DFT results

Q: What does r2SCAN with HSE06 band edges give for an oxygen atom occupying a phosphorus lattice site in c-boron monophosphide?
A: The acceptor ionization energy (0/1-) is 1.85 eV and the E<sub>CBM</sub> - E(0/1-) is 0.12 eV.

Task: estimate the r2SCAN with HSE06 band edges result for aluminum on the germanium site in Al<sub>2</sub>GeO<sub>6</sub>Sr [C2/c] (remark: further charges may be stable).
Answer: acceptor ionization energy (0/1-) 2.15 eV and E<sub>CBM</sub> - E(0/1-) 3.47 eV

Q: What does r2SCAN with HSE06 band edges give for a missing sulfur atom in CuS<sub>3</sub>ScSr [Cmcm] (crystallographic site 8f, atomic coordinates (0, 0.37, 0.56)) (remark: further charges may be stable)?
A: The E(2+/1+) - E<sub>VBM</sub> is 1.05 eV, the E<sub>CBM</sub> - E(2+/1+) is 0.83 eV, the E(1+/0) - E<sub>VBM</sub> is 1.24 eV and the donor ionization energy (1+/0) is 0.65 eV.

Task: estimate the HSE06 result for a germanium atom occupying a boron lattice site in boron thiophosphate (BPS<sub>4</sub>) [I222].
Answer: E(1+/0) - E<sub>VBM</sub> 1.81 eV, donor ionization energy (1+/0) 1.28 eV, acceptor ionization energy (0/1-) 2.03 eV and E<sub>CBM</sub> - E(0/1-) 1.06 eV